{"compound": "Ni5ZnAl6", "space_group": "Cmmm", "method": "DFT-r2SCAN", "electrons per atom (filled shells, Ni 3d)": 9.0, "band centre from the Fermi level (filled shells, Ni 3d) [eV]": -2.44, "electrons per atom (filled shells, Zn 3d)": 9.9, "band centre from the Fermi level (filled shells, Zn 3d) [eV]": -8.61, "electrons per atom (filled shells, Al 3p)": 2.5, "band centre from the Fermi level (filled shells, Al 3p) [eV]": -4.68}
{"compound": "Ca2CuIr3Sn4", "space_group": "P-4m2, No. 115", "method": "DFT-r2SCAN", "electrons per atom (filled shells, Ir 5d)": 8.3, "band centre from the Fermi level (filled shells, Ir 5d) [eV]": -2.57, "electrons per atom (filled shells, Cu 3d)": 9.8, "band centre from the Fermi level (filled shells, Cu 3d) [eV]": -3.27, "electrons per atom (filled shells, Sn 5s)": 1.5, "band centre from the Fermi level (filled shells, Sn 5s) [eV]": -8.03}
{"compound": "Ni4ScSn6", "space_group": "I-42m, No. 121", "method": "DFT-r2SCAN", "electrons per atom (filled shells, Sc 3d)": 1.8, "band centre from the Fermi level (filled shells, Sc 3d) [eV]": -2.09, "electrons per atom (filled shells, Ni 3d)": 9.0, "band centre from the Fermi level (filled shells, Ni 3d) [eV]": -2.44, "electrons per atom (filled shells, Sn 5s)": 1.5, "band centre from the Fermi level (filled shells, Sn 5s) [eV]": -7.94}
{"compound": "Cr2Mo2Ti", "space_group": "Cmcm, No. 63", "method": "DFT-r2SCAN", "electrons per atom (filled shells, Ti 3d)": 2.8, "band centre from the Fermi level (filled shells, Ti 3d) [eV]": -1.69, "electrons per atom (filled shells, Mo 4d)": 5.2, "band centre from the Fermi level (filled shells, Mo 4d) [eV]": -2.59, "electrons per atom (filled shells, Cr 3d)": 5.2, "band centre from the Fermi level (filled shells, Cr 3d) [eV]": -1.79}
{"compound": "BiNpO8Y2", "space_group": "Cmmm, No. 65", "method": "DFT-r2SCAN", "electrons per atom (filled shells, Np 6d)": 1.6, "band centre from the valence band top (filled shells, Np 6d) [eV]": -3.83, "electrons per atom (filled shells, Np 5f)": 3.6, "band centre from the valence band top (filled shells, Np 5f) [eV]": -1.82, "electrons per atom (filled shells, O 2p)": 4.8, "band centre from the valence band top (filled shells, O 2p) [eV]": -2.59}
{"compound": "Al3Au4GeSr2", "space_group": "P-4m2, No. 115", "method": "DFT-r2SCAN", "electrons per atom (filled shells, Au 5d)": 9.6, "band centre from the Fermi level (filled shells, Au 5d) [eV]": -5.39, "electrons per atom (filled shells, Al 3p)": 2.5, "band centre from the Fermi level (filled shells, Al 3p) [eV]": -3.08, "electrons per atom (filled shells, Ge 4s)": 1.6, "band centre from the Fermi level (filled shells, Ge 4s) [eV]": -8.61}
{"compound": "Pd6Sb2Sc", "space_group": "C2/m, No. 12", "method": "DFT-r2SCAN", "electrons per atom (filled shells, Sb 5p)": 3.4, "band centre from the Fermi level (filled shells, Sb 5p) [eV]": -4.46}
{"compound": "Cs2Cu3F12Zr", "space_group": "P21/m, No. 11", "method": "r2SCAN+U", "electrons per atom (filled shells, Cs 5p)": 6.0, "band centre from the valence band top (filled shells, Cs 5p) [eV]": -5.53, "electrons per atom (filled shells, Cu 3d)": 9.1, "band centre from the valence band top (filled shells, Cu 3d) [eV]": -2.73, "electrons per atom (filled shells, Zr 4d)": 1.5, "band centre from the valence band top (filled shells, Zr 4d) [eV]": -3.98}
{"compound": "As2Pd8Sn", "space_group": "C2/m, No. 12", "method": "DFT-r2SCAN", "electrons per atom (filled shells, As 4s)": 1.6, "band centre from the Fermi level (filled shells, As 4s) [eV]": -12.43, "electrons per atom (filled shells, As 4p)": 3.4, "band centre from the Fermi level (filled shells, As 4p) [eV]": -5.09}
{"compound": "FeNaO6Sr3", "space_group": "R-3c, No. 167", "method": "r2SCAN+U", "electrons per atom (filled shells, Fe 3d)": 5.6, "band centre from the valence band top (filled shells, Fe 3d) [eV]": -5.22, "electrons per atom (filled shells, O 2p)": 5.1, "band centre from the valence band top (filled shells, O 2p) [eV]": -1.63}
{"compound": "Sn4Sr3Zn4", "space_group": "Immm, No. 71", "method": "DFT-r2SCAN", "electrons per atom (filled shells, Zn 3d)": 10, "band centre from the Fermi level (filled shells, Zn 3d) [eV]": -7.47, "electrons per atom (filled shells, Sn 5s)": 1.7, "band centre from the Fermi level (filled shells, Sn 5s) [eV]": -7.18, "electrons per atom (filled shells, Sn 5p)": 3.7, "band centre from the Fermi level (filled shells, Sn 5p) [eV]": -2.26}
{"compound": "ScGa2AlO6", "space_group": "C2/c", "method": "DFT-r2SCAN", "electrons per atom (filled shells, Al 3p)": 0.6, "band centre from the valence band top (filled shells, Al 3p) [eV]": -3.78, "electrons per atom (filled shells, O 2p)": 5.0, "band centre from the valence band top (filled shells, O 2p) [eV]": -2.54}
{"compound": "B6NbZr2", "space_group": "P6/mmm, No. 191", "method": "DFT-r2SCAN", "electrons per atom (filled shells, Zr 4d)": 3.0, "band centre from the Fermi level (filled shells, Zr 4d) [eV]": -4.22, "electrons per atom (filled shells, Nb 4d)": 4.0, "band centre from the Fermi level (filled shells, Nb 4d) [eV]": -4.11, "electrons per atom (filled shells, B 2p)": 2.5, "band centre from the Fermi level (filled shells, B 2p) [eV]": -5.43}
{"compound": "Au10BiCa", "space_group": "Pmmm, No. 47", "method": "DFT-r2SCAN", "electrons per atom (filled shells, Au 5d)": 9.8, "band centre from the Fermi level (filled shells, Au 5d) [eV]": -4.33, "electrons per atom (filled shells, Bi 6s)": 2.0, "band centre from the Fermi level (filled shells, Bi 6s) [eV]": -10.96, "electrons per atom (filled shells, Bi 6p)": 3.3, "band centre from the Fermi level (filled shells, Bi 6p) [eV]": -2.58}
{"compound": "GeHf3", "space_group": "P42/n, No. 86", "method": "DFT-r2SCAN", "electrons per atom (filled shells, Hf 5d)": 3.0, "band centre from the Fermi level (filled shells, Hf 5d) [eV]": -1.59, "electrons per atom (filled shells, Ge 4s)": 1.3, "band centre from the Fermi level (filled shells, Ge 4s) [eV]": -9.26, "electrons per atom (filled shells, Ge 4p)": 3.1, "band centre from the Fermi level (filled shells, Ge 4p) [eV]": -3.12}
{"compound": "CuF6FeNi", "space_group": "P42nm, No. 102", "method": "r2SCAN+U", "electrons per atom (filled shells, Cu 3d)": 9.2, "band centre from the valence band top (filled shells, Cu 3d) [eV]": -2.36, "electrons per atom (filled shells, Ni 3d)": 8.1, "band centre from the valence band top (filled shells, Ni 3d) [eV]": -3.84, "electrons per atom (filled shells, Fe 3d)": 6.0, "band centre from the valence band top (filled shells, Fe 3d) [eV]": -3.95}
{"compound": "GeNiRh2", "space_group": "Fmmm, No. 69", "method": "DFT-r2SCAN", "electrons per atom (filled shells, Ge 4p)": 2.7, "band centre from the Fermi level (filled shells, Ge 4p) [eV]": -4.73}
{"compound": "CoNi4Ru", "space_group": "C2/m", "method": "DFT-r2SCAN", "electrons per atom (filled shells, Co 3d)": 7.7, "band centre from the Fermi level (filled shells, Co 3d) [eV]": -2.95, "electrons per atom (filled shells, Ni 3d)": 8.8, "band centre from the Fermi level (filled shells, Ni 3d) [eV]": -2.25, "electrons per atom (filled shells, Ru 4d)": 7.4, "band centre from the Fermi level (filled shells, Ru 4d) [eV]": -3.07}
{"compound": "C11H11NO5Zn", "space_group": "P-1, No. 2", "method": "r2SCAN+rVV10", "electrons per atom (filled shells, N 2p)": 2.8, "band centre from the valence band top (filled shells, N 2p) [eV]": -4.54, "electrons per atom (filled shells, H 1s)": 0.7, "band centre from the valence band top (filled shells, H 1s) [eV]": -5.27, "electrons per atom (filled shells, Zn 3d)": 9.9, "band centre from the valence band top (filled shells, Zn 3d) [eV]": -4.29}
{"compound": "AlNi4Sc5", "space_group": "P4/mmm, No. 123", "method": "DFT-r2SCAN", "electrons per atom (filled shells, Sc 3d)": 1.9, "band centre from the Fermi level (filled shells, Sc 3d) [eV]": -2.13, "electrons per atom (filled shells, Ni 3d)": 8.9, "band centre from the Fermi level (filled shells, Ni 3d) [eV]": -2.09, "electrons per atom (filled shells, Al 3p)": 2.5, "band centre from the Fermi level (filled shells, Al 3p) [eV]": -2.47}
{"compound": "ZrVGe", "space_group": "I4/mmm", "method": "DFT-r2SCAN", "electrons per atom (filled shells, Ge 4p)": 3.2, "band centre from the Fermi level (filled shells, Ge 4p) [eV]": -2.95}
{"compound": "CdRb4Sb2", "space_group": "R-3m, No. 166", "method": "r2SCAN+rVV10", "electrons per atom (filled shells, Rb 4p)": 6.0, "band centre from the valence band top (filled shells, Rb 4p) [eV]": -11.90, "electrons per atom (filled shells, Cd 4d)": 10, "band centre from the valence band top (filled shells, Cd 4d) [eV]": -8.61, "electrons per atom (filled shells, Sb 5s)": 1.8, "band centre from the valence band top (filled shells, Sb 5s) [eV]": -7.72}
{"compound": "GaNi2Y6", "space_group": "Immm, No. 71", "method": "DFT-r2SCAN", "electrons per atom (filled shells, Y 4d)": 2.1, "band centre from the Fermi level (filled shells, Y 4d) [eV]": -1.52, "electrons per atom (filled shells, Ni 3d)": 8.9, "band centre from the Fermi level (filled shells, Ni 3d) [eV]": -2.09, "electrons per atom (filled shells, Ga 4s)": 1.2, "band centre from the Fermi level (filled shells, Ga 4s) [eV]": -6.24}
{"compound": "Ba3Cu3Sc3InO12", "space_group": "I222", "method": "r2SCAN+U", "electrons per atom (filled shells, In 5s)": 0.5, "band centre from the valence band top (filled shells, In 5s) [eV]": -5.14, "electrons per atom (filled shells, In 5p)": 0.8, "band centre from the valence band top (filled shells, In 5p) [eV]": -3.49, "electrons per atom (filled shells, O 2p)": 5.1, "band centre from the valence band top (filled shells, O 2p) [eV]": -2.33}
{"compound": "EuCl2", "space_group": "Pnma", "method": "r2SCAN+rVV10", "electrons per atom (filled shells, Eu 5d)": 0.9, "band centre from the valence band top (filled shells, Eu 5d) [eV]": -5.77, "electrons per atom (filled shells, Eu 4f)": 7.0, "band centre from the valence band top (filled shells, Eu 4f) [eV]": -0.10, "electrons per atom (filled shells, Cl 3p)": 5.4, "band centre from the valence band top (filled shells, Cl 3p) [eV]": -5.35}
{"compound": "Al2CrZn", "space_group": "I4/mmm, No. 139", "method": "DFT-r2SCAN", "electrons per atom (filled shells, Cr 3d)": 5.3, "band centre from the Fermi level (filled shells, Cr 3d) [eV]": -1.92, "electrons per atom (filled shells, Zn 3d)": 9.9, "band centre from the Fermi level (filled shells, Zn 3d) [eV]": -7.71, "electrons per atom (filled shells, Al 3p)": 2.6, "band centre from the Fermi level (filled shells, Al 3p) [eV]": -3.90}
{"compound": "AsFInNaO4", "space_group": "C2/c, No. 15", "method": "DFT-r2SCAN", "electrons per atom (filled shells, In 5s)": 0.5, "band centre from the valence band top (filled shells, In 5s) [eV]": -5.48, "electrons per atom (filled shells, In 5p)": 0.7, "band centre from the valence band top (filled shells, In 5p) [eV]": -3.72, "electrons per atom (filled shells, As 4s)": 0.5, "band centre from the valence band top (filled shells, As 4s) [eV]": -7.92}
{"compound": "C9H14N2O2", "space_group": "P21", "method": "r2SCAN+rVV10", "electrons per atom (filled shells, N 2p)": 3.6, "band centre from the valence band top (filled shells, N 2p) [eV]": -5.02}
{"compound": "AuPdSn4", "space_group": "P21/c, No. 14", "method": "DFT-r2SCAN", "electrons per atom (filled shells, Sn 5p)": 2.5, "band centre from the Fermi level (filled shells, Sn 5p) [eV]": -3.13}
{"compound": "AgBPt3", "space_group": "P-6m2, No. 187", "method": "DFT-r2SCAN", "electrons per atom (filled shells, Pt 5d)": 8.9, "band centre from the Fermi level (filled shells, Pt 5d) [eV]": -3.50, "electrons per atom (filled shells, Ag 4d)": 9.9, "band centre from the Fermi level (filled shells, Ag 4d) [eV]": -3.87, "electrons per atom (filled shells, B 2p)": 2.5, "band centre from the Fermi level (filled shells, B 2p) [eV]": -5.54}
{"compound": "BaCeK2O4", "space_group": "P2/m, No. 10", "method": "DFT-r2SCAN", "electrons per atom (filled shells, K 3p)": 6.0, "band centre from the valence band top (filled shells, K 3p) [eV]": -12.67, "electrons per atom (filled shells, Ba 5p)": 5.9, "band centre from the valence band top (filled shells, Ba 5p) [eV]": -10.42, "electrons per atom (filled shells, Ce 5d)": 1.5, "band centre from the valence band top (filled shells, Ce 5d) [eV]": -1.71}
{"compound": "GeHoLi", "space_group": "P-62m, No. 189", "method": "DFT-r2SCAN", "electrons per atom (filled shells, Ho 5d)": 2.0, "band centre from the Fermi level (filled shells, Ho 5d) [eV]": -2.12, "electrons per atom (filled shells, Ge 4s)": 1.4, "band centre from the Fermi level (filled shells, Ge 4s) [eV]": -8.10, "electrons per atom (filled shells, Ge 4p)": 3.5, "band centre from the Fermi level (filled shells, Ge 4p) [eV]": -1.79}